In2Sn2Se5 (indium tin selenide) [C2/m, #12], 119Sn Mössbauer resonance by r²SCAN+rVV10 => Sn IS vs. CaSnO3 or SnO2 3.67 mm/s, quadrupolar splitting for Sn -0.09 mm/s, electric field gradient (EFG) V_zz at tin nuclei 1.12 ×10²¹ V/m², η_Q(Sn) 0.34
Ir3In2Sn2 [C2/m], 119Sn Mössbauer spectrum by r²SCAN => Sn IS vs. CaSnO3 or SnO2 1.80 mm/s, quadrupolar splitting for Sn -0.86 mm/s, electric field gradient (EFG) V_zz at tin nuclei 9.22 ×10²¹ V/m², η_Q(Sn) 0.89
intermetallic SrTiSn3 [P6_3/mmc, #194], 119Sn Mössbauer resonance by r²SCAN => Sn IS vs. CaSnO3 or SnO2 2.06 mm/s, quadrupolar splitting for Sn -0.62 mm/s, electric field gradient (EFG) V_zz at tin nuclei 6.71 ×10²¹ V/m²
Ce3PdPt2InSn2 [Amm2, #38], 119Sn Mössbauer resonance by r²SCAN => Sn IS vs. CaSnO3 or SnO2 1.81 mm/s, quadrupolar splitting for Sn -0.94 mm/s, electric field gradient (EFG) V_zz at tin nuclei 10.5 ×10²¹ V/m², η_Q(Sn) 0.67
AgRhSnS3 (silver rhodium tin sulfide) [Cmcm, #63], 119Sn Mössbauer resonance by r²SCAN => Sn IS vs. CaSnO3 or SnO2 2.19 mm/s, quadrupolar splitting for Sn 1.61 mm/s, electric field gradient (EFG) V_zz at tin nuclei -19.3 ×10²¹ V/m², η_Q(Sn) 0.17
intermetallic Y6CoSn2 [Imm2, #44], 119Sn Mössbauer resonance by r²SCAN => Sn IS vs. CaSnO3 or SnO2 1.77 mm/s, quadrupolar splitting for Sn -0.44 mm/s, electric field gradient (EFG) V_zz at tin nuclei 5.25 ×10²¹ V/m², η_Q(Sn) 0.13
Ba4SnAt4 [C2/m], 119Sn Mössbauer spectrum by r²SCAN+rVV10 => Sn IS vs. CaSnO3 or SnO2 1.95 mm/s, quadrupolar splitting for Sn -0.26 mm/s, electric field gradient (EFG) V_zz at tin nuclei 3.08 ×10²¹ V/m², η_Q(Sn) 0.11
SrGaSnH (strontium gallium tin hydride) [P3m1, #156], 119Sn Mössbauer resonance by r²SCAN => Sn IS vs. CaSnO3 or SnO2 1.82 mm/s, quadrupolar splitting for Sn 1.07 mm/s, electric field gradient (EFG) V_zz at tin nuclei -12.9 ×10²¹ V/m², η_Q(Sn) 0.00
intermetallic Ca8In2Sn [C2/m, #12], 119Sn Mössbauer resonance by r²SCAN => Sn IS vs. CaSnO3 or SnO2 1.89 mm/s
RbAgSnTe3 (rubidium silver tin telluride) [P2_1/m, #11], 119Sn Mössbauer resonance by r²SCAN+rVV10 => Sn IS vs. CaSnO3 or SnO2 1.97 mm/s, quadrupolar splitting for Sn 0.47 mm/s, electric field gradient (EFG) V_zz at tin nuclei -5.62 ×10²¹ V/m², η_Q(Sn) 0.02
intermetallic SrAuSn [P-6m2, #187], 119Sn Mössbauer resonance by r²SCAN => Sn IS vs. CaSnO3 or SnO2 1.98 mm/s, quadrupolar splitting for Sn -1.12 mm/s, electric field gradient (EFG) V_zz at tin nuclei 13.5 ×10²¹ V/m², η_Q(Sn) 0.00
CaIr4In2Sn4 [I-42m], 119Sn Mössbauer spectrum by r²SCAN => Sn IS vs. CaSnO3 or SnO2 1.78 mm/s, quadrupolar splitting for Sn 2.37 mm/s, electric field gradient (EFG) V_zz at tin nuclei -28.6 ×10²¹ V/m², η_Q(Sn) 0.01
LaCo2SnN (lanthanum cobalt tin nitride) [Cmcm, #63], 119Sn Mössbauer resonance by r²SCAN => Sn IS vs. CaSnO3 or SnO2 1.64 mm/s, quadrupolar splitting for Sn 0.48 mm/s, electric field gradient (EFG) V_zz at tin nuclei -5.12 ×10²¹ V/m², η_Q(Sn) 0.89
intermetallic Ag3Ga2Sn [Cmcm, #63], 119Sn Mössbauer resonance by r²SCAN => Sn IS vs. CaSnO3 or SnO2 2.46 mm/s, quadrupolar splitting for Sn 0.70 mm/s, electric field gradient (EFG) V_zz at tin nuclei -8.20 ×10²¹ V/m², η_Q(Sn) 0.45
ZrSnGe2O7 [C2], 119Sn Mössbauer spectrum by r²SCAN => Sn IS vs. CaSnO3 or SnO2 4.10 mm/s, quadrupolar splitting for Sn -1.40 mm/s, electric field gradient (EFG) V_zz at tin nuclei 15.6 ×10²¹ V/m², η_Q(Sn) 0.72
intermetallic IrInSn2 [Cmcm, #63], 119Sn Mössbauer resonance by r²SCAN => Sn IS vs. CaSnO3 or SnO2 1.97 mm/s, quadrupolar splitting for Sn -0.67 mm/s, electric field gradient (EFG) V_zz at tin nuclei 8.05 ×10²¹ V/m², η_Q(Sn) 0.01
Ca2Ir2Sn2B [C2/m], 119Sn Mössbauer spectrum by r²SCAN => Sn IS vs. CaSnO3 or SnO2 1.79 mm/s, quadrupolar splitting for Sn -1.32 mm/s, electric field gradient (EFG) V_zz at tin nuclei 14.7 ×10²¹ V/m², η_Q(Sn) 0.72
CrSn2F11 (chromium tin fluoride) [Iba2, #45], 119Sn Mössbauer resonance by r²SCAN => Sn IS vs. CaSnO3 or SnO2 -0.36 mm/s, quadrupolar splitting for Sn 1.23 mm/s, electric field gradient (EFG) V_zz at tin nuclei -14.5 ×10²¹ V/m², η_Q(Sn) 0.36
Ba4YSn3O12 [Im-3m], 119Sn Mössbauer spectrum by r²SCAN => Sn IS vs. CaSnO3 or SnO2 0.12 mm/s, quadrupolar splitting for Sn 1.15 mm/s, electric field gradient (EFG) V_zz at tin nuclei -13.9 ×10²¹ V/m², η_Q(Sn) 0.00